First-principles data

Zr2Zn2Al (Fdd2) was studied in DFT-r2SCAN, where its unit cell volume (Z = 8) equals 718.8 Å³.
ScBP2 (P-3m1, trigonal) was studied in DFT-r2SCAN, where its unit cell volume (8 atoms) equals 121.0 Å³.
AlB2P3 (Fmm2) was studied in rev-vdW-DF2, where its unit cell volume (24 atoms) equals 455.9 Å³.
Within DFT-PBEsol, MgIn3Pt4Zn4 (Pmm2, orthorhombic) is found to have a unit cell volume of 197.7 Å³ and a number of formula units Z of 1.
Sn2Si3Ge3 (Cm, monoclinic) was studied in DFT-HSE06, where its unit cell volume equals 391.2 Å³ and its number of formula units Z equals 2.
SnSi2O6 (C222) was studied in DFT (LDA), where its unit cell volume (Z = 2) equals 282.8 Å³.
Pd3Sn (P63/mmc, hexagonal) was studied in SevenNet-0 (machine-learned potential), where its unit cell volume equals 132.5 Å³, its number of atoms in the cell equals 8 and its volume per atom equals 16.56 Å³.
Within HSEsol, MgAgHg2Te4 (Ama2) is found to have a unit cell volume of 1045 Å³, a number of atoms in the cell of 32 and a volume per atom of 32.67 Å³.
Within r2SCAN+rVV10, SbOF (P21/m, monoclinic) is found to have a unit cell volume (Z = 2) of 104.0 Å³.
Li2FeN2 (Ibam, orthorhombic) was studied in DFT-PBEsol, where its unit cell volume equals 190.8 Å³, its number of formula units Z equals 4 and its volume per atom equals 9.540 Å³.
Hf3PdNi2 (P4/mmm, tetragonal) was studied in DFT-HSE06, where its unit cell volume equals 100.3 Å³ and its number of formula units Z equals 1.
Within N12, FePtNi2Si5 (Imm2, orthorhombic) is found to have a unit cell volume of 237.2 Å³ and a number of formula units Z of 2.